We ran DFT-r2SCAN on monoclinic Mg3Pt2 in C2/m and found that its states at the Fermi level per eV per atom of its element (Pt 5d) is 0.18.
When orthorhombic Pd8CuSb2 in Immm is calculated with DFT-r2SCAN, the states at the Fermi level per eV per atom of its element (Pd 4d) is 0.23, the states at the Fermi level per eV per atom of its element (Cu 3d) is 0.17, the states at the Fermi level per eV per atom of its element (Sb 5s) is 0.079 and the states at the Fermi level per eV per atom of its element (Sb 5p) is 0.35.
When CaAuGaAl in Amm2 is calculated with DFT-r2SCAN, the states at the Fermi level per eV per atom of its element (Ca 3d) is 0.29, the states at the Fermi level per eV per atom of its element (Au 5d) is 0.052, the states at the Fermi level per eV per atom of its element (Ga 4s) is 0.028, the states at the Fermi level per eV per atom of its element (Ga 4p) is 0.28 and the states at the Fermi level per eV per atom of its element (Al 3p) is 0.26.
We ran DFT-r2SCAN on tetragonal La2Rh4SnSb3 in P-4m2 and found that its states at the Fermi level per eV per atom of its element (La 5d) is 0.67, its states at the Fermi level per eV per atom of its element (La 4f) is 0.091, its states at the Fermi level per eV per atom of its element (Rh 4d) is 0.51, its states at the Fermi level per eV per atom of its element (Sn 5s) is 0.037, its states at the Fermi level per eV per atom of its element (Sn 5p) is 0.33 and its states at the Fermi level per eV per atom of its element (Sb 5s) is 0.022.
When monoclinic Ca2LaCo4Ga2 in C2/m is calculated with DFT-r2SCAN, the states at the Fermi level per eV per atom of its element (Ca 3d) is 0.23, the states at the Fermi level per eV per atom of its element (La 5d) is 0.63, the states at the Fermi level per eV per atom of its element (La 4f) is 0.060, the states at the Fermi level per eV per atom of its element (Co 3d) is 0.46, the states at the Fermi level per eV per atom of its element (Ga 4s) is 0.023 and the states at the Fermi level per eV per atom of its element (Ga 4p) is 0.49.
We ran DFT-r2SCAN on monoclinic Ag3Zn6Al in P21/m and found that its states at the Fermi level per eV per atom of its element (Ag 4d) is 0.038, its states at the Fermi level per eV per atom of its element (Zn 3d) is 0.006 and its states at the Fermi level per eV per atom of its element (Al 3p) is 0.26.
We ran DFT-r2SCAN on hexagonal V3Se4 in P63/m and found that its states at the Fermi level per eV per atom of its element (V 3d) is 0.42 and its states at the Fermi level per eV per atom of its element (Se 4p) is 0.083.
When tetragonal Au4Zn4Sn in I4/m is calculated with DFT-r2SCAN, the states at the Fermi level per eV per atom of its element (Au 5d) is 0.075, the states at the Fermi level per eV per atom of its element (Zn 3d) is 0.007, the states at the Fermi level per eV per atom of its element (Sn 5s) is 0.064 and the states at the Fermi level per eV per atom of its element (Sn 5p) is 0.48.
When hexagonal MgAuAl in P-62m is calculated with DFT-r2SCAN, the states at the Fermi level per eV per atom of its element (Au 5d) is 0.085 and the states at the Fermi level per eV per atom of its element (Al 3p) is 0.54.
We ran DFT-r2SCAN on AlB in R3m and found that its states at the Fermi level per eV per atom of its element (Al 3p) is 0.16 and its states at the Fermi level per eV per atom of its element (B 2p) is 0.094.
When Ag2SbTe2 in P-1 is calculated with r2SCAN+rVV10, the states at the Fermi level per eV per atom of its element (Ag 4d) is 0.003, the states at the Fermi level per eV per atom of its element (Sb 5s) is 0.00, the states at the Fermi level per eV per atom of its element (Sb 5p) is 0.005, the states at the Fermi level per eV per atom of its element (Te 5s) is 0.00 and the states at the Fermi level per eV per atom of its element (Te 5p) is 0.015.
When CrPd7Cu4 in C2/m is calculated with DFT-r2SCAN, the states at the Fermi level per eV per atom of its element (Cr 3d) is 1.47, the states at the Fermi level per eV per atom of its element (Pd 4d) is 0.49 and the states at the Fermi level per eV per atom of its element (Cu 3d) is 0.22.